Crystal	Space group	Case	Theory	Result
La2PdAu3Ge4(112) surface	P4mm	top layer PdGe, then La2Au2Ge2 and, on the other side, top layer Au, then Ge	r²SCAN	mean surface energy 0.96 J/m²; mean tensile surface stress averaged over directions 1.5 N/m
NiSnTeO6(0001) surface	P-31c	top layer Sn, then 3 O and, on the other side, top layer 3 O, then NiTe	r2SCAN+U	mean surface energy 1.60 J/m²; filled surface states above valence top 0.38 eV; mean tensile surface stress averaged over directions 0.8 N/m
LuNi4Cd(110) surface	F-43m	top layer LuNi2Cd, then 2 Ni and, on the other side, top layer 2 Ni, then LuNi2Cd	r²SCAN	mean surface energy 2.01 J/m²; mean tensile surface stress averaged over directions 1.4 N/m
Au2O3	Fdd2	(101) surface, ending in O over Au and, on the other side, ending in AuO over O	r²SCAN	mean surface energy 0.93 J/m²; filled surface states above valence top 0.21 eV; empty surface states below conduction bottom 0.97 eV; mean tensile surface stress averaged over directions -0.2 N/m
LaTaON2 (lanthanum tantalum oxynitride)	Fmmm	(001) facet, top layer TaON, then LaN and, on the other side, top layer LaN, then TaON	r²SCAN	mean surface energy 1.52 J/m²; filled surface states above valence top 0.23 eV; mean tensile surface stress averaged over directions 0.4 N/m
Fe7Al12(001) surface	P-1	top layer Al, then Al and Fe	r²SCAN	mean surface energy 1.83 J/m²; mean tensile surface stress averaged over directions 1.4 N/m
Pd7Se2(001) surface	P21/c	top layer a half layer of Pd, then Pd and Se and, on the other side, top layer a half layer of Pd, then Pd	r²SCAN	mean surface energy 1.07 J/m²; mean tensile surface stress averaged over directions 2.4 N/m
Fe5Ga(001) surface	Cmmm	top layer 3 Fe, then Fe2Ga and, on the other side, top layer Fe2Ga, then 3 Fe	r²SCAN	mean surface energy 2.21 J/m²; mean tensile surface stress averaged over directions 2.3 N/m
SmCu2Ge2(101) surface	I4/mmm	top layer Sm, then Cu and, on the other side, top layer Cu, then Ge	r²SCAN	mean surface energy 1.50 J/m²; mean tensile surface stress averaged over directions 0.8 N/m
Mn2VGa	Fm-3m	(111) surface, ending in V over Mn and, on the other side, ending in Mn over Ga	r²SCAN	mean surface energy 2.06 J/m²; mean tensile surface stress averaged over directions 0.8 N/m
Y2AlF9(0001) surface	P-3m1	top layer a half layer of F, then Al and, on the other side, top layer a half layer of F, then Y	r²SCAN	mean surface energy 0.76 J/m²; filled surface states above valence top 1.27 eV; empty surface states below conduction bottom 0.10 eV; mean tensile surface stress averaged over directions 0.4 N/m
BaAs2	Pc	(001) surface, ending in As over As and BaAs	r2SCAN+rVV10	mean surface energy 0.63 J/m²; mean tensile surface stress averaged over directions 0.9 N/m